Calculated properties

- Tl₂BaTiS₄ (space group Pmn2₁): r2SCAN+rVV10 Ti-site V_zz 2.34 ×10²¹ V/m², η_Q(Ti) 0.82, abs(C_Q) for Ti 13.9 MHz, position of the highest-frequency peak in the titanium NQR spectrum 2.77 MHz
- La₂Ir₄ZnSi₃ (space group P-4m2): r2SCAN La-site V_zz -5.61 ×10²¹ V/m², η_Q(La) 0.63, abs(C_Q) for La 28.0 MHz, position of the highest-frequency peak in the lanthanum NQR spectrum 5.74 MHz, Zn-site V_zz 1.73 ×10²¹ V/m², η_Q(Zn) 0.00
- Ca2MgZn3In4 (space group P-4m2): r2SCAN Ca-site V_zz 1.13 ×10²¹ V/m², η_Q(Ca) 0.41, abs(C_Q) for Ca 1.12 MHz, position of the highest-frequency peak in the calcium NQR spectrum 0.235 MHz, Mg-site V_zz -0.77 ×10²¹ V/m², η_Q(Mg) 0.00
- SrBiO2Cl (space group Cmcm): r2SCAN Sr-site V_zz 3.82 ×10²¹ V/m², η_Q(Sr) 0.33, abs(C_Q) for Sr 28.2 MHz, position of the highest-frequency peak in the strontium NQR spectrum 4.65 MHz, Bi-site V_zz -42.5 ×10²¹ V/m², η_Q(Bi) 0.30
- Ba5RhPd (space group C2/c): r2SCAN Rh-site V_zz -7.44 ×10²¹ V/m², η_Q(Rh) 0.63, Pd-site V_zz -9.12 ×10²¹ V/m², η_Q(Pd) 0.40, abs(C_Q) for Pd 146 MHz, position of the highest-frequency peak in the palladium NQR spectrum 42.4 MHz
- Cs₂RbMnH₆ (space group I4/mmm): r2SCAN Cs-site V_zz 1.69 ×10²¹ V/m², η_Q(Cs) 0.00, abs(C_Q) for Cs 0.140 MHz, position of the highest-frequency peak in the cesium NQR spectrum 0.030 MHz, Rb-site V_zz -2.40 ×10²¹ V/m², η_Q(Rb) 0.00
- Zn₂GaSbO₆ (space group R3): r2SCAN Ga-site V_zz 0.78 ×10²¹ V/m², η_Q(Ga) 0.00, abs(C_Q) for Ga 3.24 MHz, position of the highest-frequency peak in the gallium NQR spectrum 1.62 MHz, Sb-site V_zz 0.49 ×10²¹ V/m², η_Q(Sb) 0.00
- NiIrSe₆ (space group P-1): r2SCAN Ni-site V_zz -13.2 ×10²¹ V/m², η_Q(Ni) 0.11, abs(C_Q) for Ni 51.9 MHz, position of the highest-frequency peak in the nickel NQR spectrum 26.0 MHz